Calculations on Bi₃SbBrCl₃ [C2/m] with r2SCAN+rVV10 yield a unit-cell volume of 1009 Å³, a number of formula units Z of 4 and a volume per atom of 31.54 Å³.
With r2SCAN+rVV10, we obtain for Cs2SnI5Br [I4mm] a unit-cell volume (18 atoms) of 760.9 Å³.
With r2SCAN+rVV10, we obtain for NaSr2YCu2Zn2 [P-6m2] a unit-cell volume of 228.2 Å³ and a number of formula units Z of 1.
Calculations on GeW₂O₇ [P1̄] with r2SCAN+U+rVV10 yield a unit-cell volume of 251.8 Å³ and a number of atoms in the cell of 20.
Calculations on LaFeSnO5 [Pbam] with r2SCAN+U+rVV10 yield a unit-cell volume (Z = 4) of 418.9 Å³.
With DFT (PBE), we obtain for B27 titanium monosilicide a unit-cell volume of 119.4 Å³ and a number of formula units Z of 4.
With MACE-MPA-0+D3(BJ) (machine-learned potential), we obtain for ZnIn₂SiN₄ [I4̄2m] a unit-cell volume of 203.5 Å³, a number of formula units Z of 2 and a volume per atom of 12.72 Å³.
Calculations on Li2BaCaP2 [P-3m1] with DFT (PBEsol) yield a unit-cell volume (6 atoms) of 129.3 Å³.
Calculations on C₆H₃F₃ [C2/c] with r2SCAN+rVV10 yield a unit-cell volume of 503.0 Å³, a number of formula units Z of 4 and a volume per atom of 10.48 Å³.
With DFT (PBEsol), we obtain for Mo₃Ru₃Ga₂ [R3m] a unit-cell volume (hexagonal axes, 24 atoms) of 341.1 Å³.
With DFT (PBEsol), we obtain for HfTi2N3 [Immm] a unit-cell volume (12 atoms) of 121.0 Å³.
Calculations on TiTaWAl₅ [P4/mmm] with r2SCAN meta-GGA yield a unit-cell volume of 126.0 Å³, a number of formula units Z of 1 and a volume per atom of 15.75 Å³.
Calculations on alpha-NaAlO2 [R-3m] with r2SCAN+rVV10 yield a unit-cell volume (hexagonal axes, 12 atoms) of 111.8 Å³ and a volume per atom of 9.320 Å³.
Calculations on ScZrSi₄ [Amm2] with r2SCAN meta-GGA yield a unit-cell volume of 200.9 Å³, a number of atoms in the cell of 12 and a volume per atom of 16.74 Å³.
With rev-vdW-DF2, we obtain for P₈Te₉ [R3̄m] a unit-cell volume (hexagonal axes) of 1245 Å³, a number of formula units Z of 3 and a volume per atom of 24.41 Å³.
Calculations on LuMnSi [P4/nmm] with r2SCAN meta-GGA yield a unit-cell volume (6 atoms) of 107.9 Å³ and a volume per atom of 17.99 Å³.